First-principles data

tetragonal Sr₂Bi₂Ti₂OF₂ (I4/mmm), neutral vacant Sr site (Va_{Sr}), Sr-rich conditions by r2SCAN meta-GGA -> formation energy of the unrelaxed defect 4.26 eV, net magnetic moment change Δμ 0.0 Bohr magnetons
tetragonal Zr₄Co₄Si₇ (I4/mmm), neutral vacant Co site (Va_{Co}), Co-rich conditions by r2SCAN meta-GGA -> formation energy of the unrelaxed defect 2.15 eV, net magnetic moment change Δμ 0.0 Bohr magnetons
Zn2SeS (R3m), neutral S vacancy, S-rich by r2SCAN meta-GGA -> formation energy of the unrelaxed defect 4.61 eV, net magnetic moment change Δμ 0.0 Bohr magnetons
In2O3 (Pbca), neutral O vacancy, site 8c at 0.21 0.52 0.88, O-rich by r2SCAN meta-GGA -> formation energy of the unrelaxed defect 4.18 eV, net magnetic moment change Δμ 0.0 Bohr magnetons
orthorhombic MgSO₄ (Cmcm), neutral vacant O site (Va_{O}), 8f position, fractional coordinates 0, 0.25, 0.06, oxygen-rich environment by r2SCAN meta-GGA -> formation energy of the unrelaxed defect 3.35 eV, net magnetic moment change Δμ 0.0 Bohr magnetons
orthorhombic CaPdSn (Pnma), neutral vacant Pd site (Va_{Pd}), Pd-rich conditions by r2SCAN meta-GGA -> formation energy of the unrelaxed defect 1.84 eV, net magnetic moment change Δμ 0.0 Bohr magnetons
TiP (P63/mmc), neutral P vacancy, site 2c at 1/3 2/3 0.25, P-rich by r2SCAN meta-GGA -> formation energy of the unrelaxed defect 3.93 eV, net magnetic moment change Δμ 0.0 Bohr magnetons
monoclinic Sc₄MgO (C2/c), neutral vacant Mg site (Va_{Mg}), Mg-rich conditions by r2SCAN meta-GGA -> formation energy of the unrelaxed defect 2.00 eV, net magnetic moment change Δμ -3.7 Bohr magnetons